First-principles data

crystal  symmetry  method  remark  result
Na3Fe3NiO8  R-3m  DFT (PBEsol)  doubtful; another spin order may be lower  net magnetic moment 3.0 μB/formula unit
CrFe14Zn  Cmmm  DFT (r2SCAN)  -  total spin moment per formula unit 33.48 μB
MnTl2F4  #139  N12  other calculations of this phase find no net moment  net moment per formula unit 5.00 μB
ThIrSi  Pnma  DFT (r2SCAN)  -  total magnetic moment 0.00 μB per formula unit